Calculated properties

Calculations on MnNiO$_2$F$_2$ [P2/c, monoclinic] with r2SCAN+U yield an electric field gradient (EFG) V$_{zz}$ at fluorine nuclei of -9.85 ×10²¹ V/m² and an EFG asymmetry (F) of 0.89.
Calculations on SnBi$_2$AgS$_5$ [Cmc2$_1$, orthorhombic] with r2SCAN+rVV10 yield an electric field gradient (EFG) V$_{zz}$ at silver nuclei of -10.6 ×10²¹ V/m², an EFG asymmetry (Ag) of 0.43, an electric field gradient (EFG) V$_{zz}$ at tin nuclei of -1.09 ×10²¹ V/m² and an EFG asymmetry (Sn) of 0.30.
Calculations on Pt$_4$PdBa$_2$As$_3$ [P-4m2, tetragonal] with r²SCAN yield an electric field gradient (EFG) V$_{zz}$ at barium nuclei of -1.25 ×10²¹ V/m², an EFG asymmetry (Ba) of 0.52, a magnitude of C$_Q$(Ba) of 7.11 MHz and a frequency of the uppermost Ba NQR line of 3.71 MHz.
Calculations on Zn$_2$Ni$_3$Sc$_2$ [R-3m, rhombohedral] with r²SCAN yield an electric field gradient (EFG) V$_{zz}$ at scandium nuclei of 3.80 ×10²¹ V/m², an EFG asymmetry (Sc) of 0.00, a magnitude of C$_Q$(Sc) of 20.2 MHz, a frequency of the uppermost Sc NQR line of 4.33 MHz, an electric field gradient (EFG) V$_{zz}$ at zinc nuclei of -4.98 ×10²¹ V/m² and an EFG asymmetry (Zn) of 0.00.
Calculations on KPbRhO4 [Imma] with r²SCAN yield an electric field gradient (EFG) V$_{zz}$ at rhodium nuclei of -2.30 ×10²¹ V/m² and an EFG asymmetry (Rh) of 0.45.
Calculations on AuCoSb$_6$ [C2/m, monoclinic] with r2SCAN+rVV10 yield an electric field gradient (EFG) V$_{zz}$ at cobalt nuclei of -1.46 ×10²¹ V/m², an EFG asymmetry (Co) of 0.72, a magnitude of C$_Q$(Co) of 14.8 MHz and a frequency of the uppermost Co NQR line of 3.00 MHz.
With r²SCAN, we obtain for V$_2$Zn$_2$BaO$_8$ [P-3, trigonal] an electric field gradient (EFG) V$_{zz}$ at barium nuclei of -0.41 ×10²¹ V/m², an EFG asymmetry (Ba) of 0.00, a magnitude of C$_Q$(Ba) of 2.35 MHz, a frequency of the uppermost Ba NQR line of 1.17 MHz, an electric field gradient (EFG) V$_{zz}$ at zinc nuclei of -1.57 ×10²¹ V/m² and an EFG asymmetry (Zn) of 0.00.
With r²SCAN, we obtain for Bi$_2$ZnZr$_3$Hf$_3$ [P-62m, hexagonal] an electric field gradient (EFG) V$_{zz}$ at bismuth nuclei of 5.89 ×10²¹ V/m², an EFG asymmetry (Bi) of 0.00, a magnitude of C$_Q$(Bi) of 60.1 MHz and a frequency of the uppermost Bi NQR line of 10.0 MHz.
Calculations on TiBi$_3$K$_3$S$_8$ [R-3m, rhombohedral] with r2SCAN+rVV10 yield an electric field gradient (EFG) V$_{zz}$ at potassium nuclei of -2.02 ×10²¹ V/m², an EFG asymmetry (K) of 0.12, a magnitude of C$_Q$(K) of 2.95 MHz, a frequency of the uppermost K NQR line of 1.48 MHz, an electric field gradient (EFG) V$_{zz}$ at bismuth nuclei of -3.65 ×10²¹ V/m² and an EFG asymmetry (Bi) of 0.88.
With r²SCAN, we obtain for SnPdMg$_4$ [C2/c, monoclinic] an electric field gradient (EFG) V$_{zz}$ at palladium nuclei of -13.3 ×10²¹ V/m², an EFG asymmetry (Pd) of 0.55, a magnitude of C$_Q$(Pd) of 212 MHz, a frequency of the uppermost Pd NQR line of 60.6 MHz, an electric field gradient (EFG) V$_{zz}$ at tin nuclei of -8.49 ×10²¹ V/m² and an EFG asymmetry (Sn) of 0.77.
Calculations on BiNaFr$_2$I$_6$ [Fm-3m, cubic] with r2SCAN+rVV10 yield an electric field gradient (EFG) V$_{zz}$ at francium nuclei of 0.00 ×10²¹ V/m², an electric field gradient (EFG) V$_{zz}$ at sodium nuclei of 0.00 ×10²¹ V/m², an electric field gradient (EFG) V$_{zz}$ at bismuth nuclei of 0.00 ×10²¹ V/m², an electric field gradient (EFG) V$_{zz}$ at iodine nuclei of 35.8 ×10²¹ V/m², an EFG asymmetry (I) of 0.00 and a magnitude of C$_Q$(I) of 595 MHz.
With r²SCAN, we obtain for Fe$_2$HfP$_2$ [I4/mmm, tetragonal] an electric field gradient (EFG) V$_{zz}$ at phosphorus nuclei of 3.95 ×10²¹ V/m² and an EFG asymmetry (P) of 0.00.
Calculations on MoVKF$_6$ [P312, trigonal] with r2SCAN+U yield an electric field gradient (EFG) V$_{zz}$ at potassium nuclei of -1.72 ×10²¹ V/m², an EFG asymmetry (K) of 0.00, a magnitude of C$_Q$(K) of 2.51 MHz, a frequency of the uppermost K NQR line of 1.25 MHz, an electric field gradient (EFG) V$_{zz}$ at vanadium nuclei of 0.68 ×10²¹ V/m² and an EFG asymmetry (V) of 0.00.
With r²SCAN, we obtain for Zn$_5$NiY$_2$ [Cmcm, orthorhombic] an electric field gradient (EFG) V$_{zz}$ at nickel nuclei of 4.47 ×10²¹ V/m², an EFG asymmetry (Ni) of 0.27, a magnitude of C$_Q$(Ni) of 17.5 MHz and a frequency of the uppermost Ni NQR line of 8.87 MHz.
Calculations on In$_2$RaF$_8$ [C2/m, monoclinic] with r²SCAN yield an electric field gradient (EFG) V$_{zz}$ at radium nuclei of 5.33 ×10²¹ V/m², an EFG asymmetry (Ra) of 0.21, an electric field gradient (EFG) V$_{zz}$ at indium nuclei of 2.36 ×10²¹ V/m², an EFG asymmetry (In) of 0.58, a magnitude of C$_Q$(In) of 44.0 MHz and a frequency of the uppermost In NQR line of 7.13 MHz.
With r²SCAN, we obtain for GaPt$_3$V$_{12}$ [Pmmm, orthorhombic] an electric field gradient (EFG) V$_{zz}$ at gallium nuclei of 0.73 ×10²¹ V/m², an EFG asymmetry (Ga) of 0.37, a magnitude of C$_Q$(Ga) of 3.00 MHz and a frequency of the uppermost Ga NQR line of 1.53 MHz.
With r2SCAN+rVV10, we obtain for C$_{14}$H$_{24}$N$_6$O$_{12}$S$_2$Zn [P-1, triclinic] an electric field gradient (EFG) V$_{zz}$ at zinc nuclei of -1.01 ×10²¹ V/m², an EFG asymmetry (Zn) of 0.71, a magnitude of C$_Q$(Zn) of 2.98 MHz, a frequency of the uppermost Zn NQR line of 0.829 MHz, an electric field gradient (EFG) V$_{zz}$ at sulfur nuclei of -21.1 ×10²¹ V/m² and an EFG asymmetry (S) of 0.45.
With r²SCAN, we obtain for Ga$_3$NiCo [Imma, orthorhombic] an electric field gradient (EFG) V$_{zz}$ at nickel nuclei of 1.92 ×10²¹ V/m², an EFG asymmetry (Ni) of 0.69, a magnitude of C$_Q$(Ni) of 7.52 MHz and a frequency of the uppermost Ni NQR line of 4.05 MHz.
Calculations on YLaK$_2$S$_4$ [P2/m, monoclinic] with r2SCAN+rVV10 yield an electric field gradient (EFG) V$_{zz}$ at lanthanum nuclei of 6.32 ×10²¹ V/m², an EFG asymmetry (La) of 0.41, a magnitude of C$_Q$(La) of 31.5 MHz, a frequency of the uppermost La NQR line of 6.63 MHz, an electric field gradient (EFG) V$_{zz}$ at yttrium nuclei of 2.32 ×10²¹ V/m² and an EFG asymmetry (Y) of 0.03.
With r2SCAN+U, we obtain for NbTaFeO$_6$ [P4$_2$nm, tetragonal] an electric field gradient (EFG) V$_{zz}$ at iron nuclei of 17.4 ×10²¹ V/m², an EFG asymmetry (Fe) of 0.31, an electric field gradient (EFG) V$_{zz}$ at tantalum nuclei of 6.94 ×10²¹ V/m², an EFG asymmetry (Ta) of 0.18, a magnitude of C$_Q$(Ta) of 532 MHz and a frequency of the uppermost Ta NQR line of 114 MHz.
Calculations on KCd(OCN)3 [Pnma] with r²SCAN yield an electric field gradient (EFG) V$_{zz}$ at potassium nuclei of -0.86 ×10²¹ V/m², an EFG asymmetry (K) of 0.81, a magnitude of C$_Q$(K) of 1.25 MHz, a frequency of the uppermost K NQR line of 0.690 MHz, an electric field gradient (EFG) V$_{zz}$ at cadmium nuclei of -6.56 ×10²¹ V/m² and an EFG asymmetry (Cd) of 0.92.
With r²SCAN, we obtain for Bi2ZnTiO6 [Amm2] an electric field gradient (EFG) V$_{zz}$ at bismuth nuclei of -57.4 ×10²¹ V/m², an EFG asymmetry (Bi) of 0.42, a magnitude of C$_Q$(Bi) of 586 MHz, a frequency of the uppermost Bi NQR line of 96.3 MHz, an electric field gradient (EFG) V$_{zz}$ at zinc nuclei of 6.22 ×10²¹ V/m² and an EFG asymmetry (Zn) of 0.85.
Calculations on Y$_4$N$_2$S [C2/m, monoclinic] with r²SCAN yield an electric field gradient (EFG) V$_{zz}$ at nitrogen nuclei of 0.28 ×10²¹ V/m², an EFG asymmetry (N) of 0.55, a magnitude of C$_Q$(N) of 0.137 MHz, a frequency of the uppermost N NQR line of 0.122 MHz, an electric field gradient (EFG) V$_{zz}$ at sulfur nuclei of -1.94 ×10²¹ V/m² and an EFG asymmetry (S) of 0.68.
Calculations on NpPO$_4$ [P2$_1$/c, monoclinic] with r2SCAN+U yield an electric field gradient (EFG) V$_{zz}$ at phosphorus nuclei of -0.83 ×10²¹ V/m² and an EFG asymmetry (P) of 0.54.